Computed values

cubic MgTe2(100)/orthorhombic CdP2(010) interface / r2SCAN+rVV10 / work of separation: 0.52 J m⁻² / closest atomic contact across the interface: 2.66 angstrom / interfacial dipole energy: 0.89 eV
Cu(001)/B-terminated rhenium diboride-type ReB2(0001) interface / r2SCAN+rVV10 / work of separation: 2.91 J m⁻² / interfacial work of adhesion (bounded above by 2γ of the metal): 2.91 J m⁻² / θc: 64 degrees / equilibrium interfacial distance d0: 1.73 angstrom